{"compound": "SrMgN", "space_group": "Cmcm", "method": "r2SCAN+rVV10", "ΔE_hull [meV per atom]": 22, "atomization energy per atom [eV/atom]": 3.61, "DOS at the Fermi level [per eV per atom]": 0.29, "unrenormalized Sommerfeld coefficient γ_0 [mJ/(mol K²)]": 2.07, "theoretical density [g/cm³]": 3.12}
{"compound": "Al1 Ti2 Zr1", "space_group": "Cmcm, orthorhombic", "method": "r2SCAN meta-GGA", "ΔE_hull [meV per atom]": 23, "atomization energy per atom [eV/atom]": 4.94, "DOS at the Fermi level [per eV per atom]": 0.44, "unrenormalized Sommerfeld coefficient γ_0 [mJ/(mol K²)]": 4.16, "theoretical density [g/cm³]": 4.88}
{"compound": "Ba1 O5 Ru1 Sr2", "space_group": "Immm, orthorhombic", "method": "r2SCAN meta-GGA", "ΔE_hull [meV per atom]": 0.0, "atomization energy per atom [eV/atom]": 5.38, "DOS at the Fermi level [per eV per atom]": 0.10, "unrenormalized Sommerfeld coefficient γ_0 [mJ/(mol K²)]": 2.16, "theoretical density [g/cm³]": 5.99}
{"compound": "Au3 Sb4 Sr2 Zn1", "space_group": "P-4m2, tetragonal", "method": "r2SCAN+rVV10", "ΔE_hull [meV per atom]": 103, "atomization energy per atom [eV/atom]": 3.36, "DOS at the Fermi level [per eV per atom]": 0.20, "unrenormalized Sommerfeld coefficient γ_0 [mJ/(mol K²)]": 4.6, "theoretical density [g/cm³]": 8.63, "energy of formation including the spin-orbit interaction [eV/atom]": -0.546}
{"compound": "Cu5 Pd1 Zn4", "space_group": "C2/m, monoclinic", "method": "r2SCAN meta-GGA", "ΔE_hull [meV per atom]": 26, "atomization energy per atom [eV/atom]": 3.11, "DOS at the Fermi level [per eV per atom]": 0.29, "unrenormalized Sommerfeld coefficient γ_0 [mJ/(mol K²)]": 6.8, "theoretical density [g/cm³]": 9.03}
{"compound": "Ba1 In4 Pd2 Rh1", "space_group": "R-3m, rhombohedral", "method": "r2SCAN meta-GGA", "ΔE_hull [meV per atom]": 38, "atomization energy per atom [eV/atom]": 3.74, "DOS at the Fermi level [per eV per atom]": 0.40, "unrenormalized Sommerfeld coefficient γ_0 [mJ/(mol K²)]": 7.52, "theoretical density [g/cm³]": 8.15}
{"compound": "Hf2 In2 Rh3", "space_group": "R-3m, rhombohedral", "method": "r2SCAN meta-GGA", "ΔE_hull [meV per atom]": 0.0, "atomization energy per atom [eV/atom]": 5.64, "DOS at the Fermi level [per eV per atom]": 0.26, "unrenormalized Sommerfeld coefficient γ_0 [mJ/(mol K²)]": 4.34, "theoretical density [g/cm³]": 11.45, "energy of formation including the spin-orbit interaction [eV/atom]": -0.811}
{"compound": "Ir3 K2 O12 Pa1", "space_group": "C2, monoclinic", "method": "r2SCAN meta-GGA", "ΔE_hull [meV per atom]": 71, "atomization energy per atom [eV/atom]": 5.07, "DOS at the Fermi level [per eV per atom]": 0.19, "unrenormalized Sommerfeld coefficient γ_0 [mJ/(mol K²)]": 7.9, "theoretical density [g/cm³]": 6.37, "energy of formation including the spin-orbit interaction [eV/atom]": -1.567}
{"compound": "La4 Ru1 Sn2", "space_group": "C2/m, monoclinic", "method": "r2SCAN meta-GGA", "ΔE_hull [meV per atom]": 51, "atomization energy per atom [eV/atom]": 4.76, "DOS at the Fermi level [per eV per atom]": 0.66, "unrenormalized Sommerfeld coefficient γ_0 [mJ/(mol K²)]": 10.78, "theoretical density [g/cm³]": 6.86, "energy of formation including the spin-orbit interaction [eV/atom]": -0.684}
{"compound": "Al3 Ba2", "space_group": "C2/c, monoclinic", "method": "r2SCAN meta-GGA", "ΔE_hull [meV per atom]": 63, "atomization energy per atom [eV/atom]": 3.21, "DOS at the Fermi level [per eV per atom]": 0.46, "unrenormalized Sommerfeld coefficient γ_0 [mJ/(mol K²)]": 5.45, "theoretical density [g/cm³]": 3.77}
{"compound": "Nb1 Ru5 Si2 Y2", "space_group": "P4/mbm, tetragonal", "method": "r2SCAN meta-GGA", "ΔE_hull [meV per atom]": 0.0, "atomization energy per atom [eV/atom]": 6.25, "DOS at the Fermi level [per eV per atom]": 0.28, "unrenormalized Sommerfeld coefficient γ_0 [mJ/(mol K²)]": 6.7, "theoretical density [g/cm³]": 8.55}
{"compound": "Sc5CuGa4", "space_group": "P4/mmm", "method": "r2SCAN meta-GGA", "ΔE_hull [meV per atom]": 59, "atomization energy per atom [eV/atom]": 4.11, "DOS at the Fermi level [per eV per atom]": 0.56, "unrenormalized Sommerfeld coefficient γ_0 [mJ/(mol K²)]": 13.1, "theoretical density [g/cm³]": 5.14}
{"compound": "Cu3 Ni1 Y4", "space_group": "Pmm2, orthorhombic", "method": "r2SCAN meta-GGA", "ΔE_hull [meV per atom]": 9, "atomization energy per atom [eV/atom]": 4.38, "DOS at the Fermi level [per eV per atom]": 0.71, "unrenormalized Sommerfeld coefficient γ_0 [mJ/(mol K²)]": 13.36, "theoretical density [g/cm³]": 5.94}
{"compound": "In8 Pd3 Sr3", "space_group": "C2/m, monoclinic", "method": "r2SCAN meta-GGA", "ΔE_hull [meV per atom]": 54, "atomization energy per atom [eV/atom]": 3.22, "DOS at the Fermi level [per eV per atom]": 0.40, "unrenormalized Sommerfeld coefficient γ_0 [mJ/(mol K²)]": 13.2, "theoretical density [g/cm³]": 7.27}
{"compound": "Ti3Ta3Pt2", "space_group": "R32", "method": "r2SCAN meta-GGA", "ΔE_hull [meV per atom]": 0.0, "atomization energy per atom [eV/atom]": 6.78, "DOS at the Fermi level [per eV per atom]": 0.50, "unrenormalized Sommerfeld coefficient γ_0 [mJ/(mol K²)]": 9.36, "theoretical density [g/cm³]": 13.59, "energy of formation including the spin-orbit interaction [eV/atom]": -0.637}
{"compound": "Fe6 Nb1 V5", "space_group": "Cmmm, orthorhombic", "method": "r2SCAN meta-GGA", "ΔE_hull [meV per atom]": 92, "atomization energy per atom [eV/atom]": 4.83, "DOS at the Fermi level [per eV per atom]": 0.80, "unrenormalized Sommerfeld coefficient γ_0 [mJ/(mol K²)]": 22.6, "theoretical density [g/cm³]": 7.24}